Calculated properties

crystal  space group  system  theory  remark  result  measured
monoclinic InAl3N4  No. 8  -  DD-RSH-CAM with spin-orbit coupling  -  calculated DD-RSH-CAM minimum direct gap minus fundamental gap 0.00 eV  -
orthorhombic CsDyMgTe3  No. 63  -  r2SCAN+rVV10  -  E(VB) − E(VB−1) 0.03 eV  -
monoclinic RbCoCrTe3  No. 11  -  r2SCAN+rVV10  -  tellurium 5s occupation number per atom 1.8; normalized first moment of the occupied Te 5s projected density of states about EF -11.13 eV; tellurium 5p occupation number per atom 4.6; normalized first moment of the occupied Te 5p projected density of states about EF -2.68 eV  -
tetragonal Sc3Mo4  No. 139  -  r²SCAN  -  ratio of absorption cross-section to particle volume for a small sphere suspended in water at wavelengths of 400 to 700 nm 11 μm²/μm³; ratio of absorption cross-section to particle volume for a small sphere suspended in water at wavelengths of 700 to 1350 nm 4.3 μm²/μm³  -
HfVAl2  I4/mmm  -  GGA-PBEsol  -  ρ(300 K) 22.3 μΩ cm  -
KBeAs  P4/nmm  -  r2SCAN+rVV10  -  volume per atom 20.8 Å3/atom  -
beta-WSi2 (10-12)  -  -  r²SCAN  -  work function 4.78 eV  WSi2 (I4/mmm): work function 4.7 eV (300 K)
PdCoO2(0001) [R-3m]/WSe2(0001) [P6_3/mmc] interface  -  -  r2SCAN+rVV10  -  shortest interfacial contact distance 2.42 angstrom; interface dipole Δ 0.21 eV  -
cubic Ti3AlC4 (210)  No. 221  outermost layer Ti2C2, subsurface TiAlC2  r²SCAN  -  work function 4.20 eV  -
orthorhombic TlCu2SbS4  No. 20  -  r²SCAN  -  cutoff MFP giving half of the total lattice thermal conductivity at 300 K by the BTE with the r2SCAN meta-GGA 2.9 nm; isotope-pure κph at T = 300 K, averaged over directions (BTE, r2SCAN) 0.71 W/(m K); relative weight of four-phonon processes in the scattering of heat-conducting phonons at 300 K (r2SCAN Boltzmann transport) 27.4 %  -
amorphous SiO2–CaO–MgO (55 mol% SiO2, 30 mol% CaO, 15 mol% MgO)  -  -  r²SCAN  a learned potential made the glass  total dielectric constant (electronic + ionic) 7.845  -
BaTe2(100) [I4/mcm]/MoSe2(0001) [P6_3/mmc] interface  -  -  r2SCAN+rVV10  -  separation work 0.310 J m⁻²; shortest interfacial contact distance 3.07 angstrom; interface dipole Δ -0.0196 eV  -
cubic Rh3ZnC  No. 221  -  r²SCAN  -  reflectivity at 450 nm 52 %; reflectivity at 550 nm 59 %; reflectivity at 633 nm 65 %; reflectivity at 650 nm 63 %  -
rhombohedral UIClF  No. 160  -  r2SCAN+rVV10  -  uranium 6d occupation number per atom 1.2; mean energy of the filled uranium 6d states measured from the valence band edge -5.28 eV; uranium 5f occupation number per atom 3.2; mean energy of the filled uranium 5f states measured from the valence band edge -0.12 eV; iodine 5p occupation number per atom 5.2; mean energy of the filled iodine 5p states measured from the valence band edge -3.23 eV  -
monoclinic K2AcScSe4  No. 10  -  GGA-PBEsol  -  bulk modulus B0 37 GPa  -
orthorhombic SrYCuS3  No. 62  at 600 K  r²SCAN  -  median free path ℓ of the phonons that carry heat 8.8 nm; thermal-conductivity-weighted median phonon group velocity 2.3 km s⁻¹; median relaxation time of heat-carrying phonons 4.0 ps  -
La4Pt9Al24  P-1  -  r²SCAN  -  ρλ figure of merit along the worst transport axis 77.1 ×10⁻¹⁶ Ω m²  -
tetragonal CaZrP (001)  No. 129  7.7 Å film  rVV10  doubtful  work function 2.41 eV  -
stannite CuZn2GaS4  -  S vacancy defect (VS)  r2SCAN with HSE06 band edges  -  zero-phonon line (ZPL) for electron capture at q = +2 1.75 eV; relaxation energy for electron capture in charge state +2 1.23 eV; average phonon energy ⟨ħω⟩ for electron trapping at a defect of charge +2 16 meV; lower limit of the Huang-Rhys parameter for electron capture at q = +2 76.3; classical barrier height Eb for radiationless electron capture at defect charge +2 0.05 eV  -
orthorhombic BaAg2ZrS4  No. 23  holes  HSE06 + spin-orbit coupling  -  thermopower at 300 K for a doping level of 1e+18 cm⁻³ 378 uV/K; thermopower at 300 K for a doping level of 1e+19 cm⁻³ 190 uV/K; thermopower at 300 K for a doping level of 1e+20 cm⁻³ 58 uV/K  -
cubic Ba3AlO  No. 221  on the lattice of Ca3AlO  HSE  -  density of states N(E) averaged over approximately EF ± 0.2 eV 0.651 states/eV per atom  -
orthorhombic ZrIr  No. 63  -  r²SCAN  -  max. phonon frequency 270 cm⁻¹; average phonon wavenumber 140 cm⁻¹; TD derived from the average phonon frequency 268 K; largest gap in the phonon spectrum 0 cm⁻¹; vibrational zero-point energy 26.0 meV atom⁻¹; constant-volume specific heat capacity at 298 K 0.169 J/(g K)  -
Fd-3m LiZn(111) on P21/c Bi2O3(010)  -  -  r2SCAN+rVV10 with HSE06 band edges  this method failed a lab check: a barrier's change between two metals on one substrate  p-type Schottky barrier 1.71 eV  -
MgPdAs  P4/nmm  -  r²SCAN  -  average net Bader charge per Mg atom 1.62 e; average net Bader charge per Pd atom -0.59 e; average net Bader charge per As atom -1.03 e  -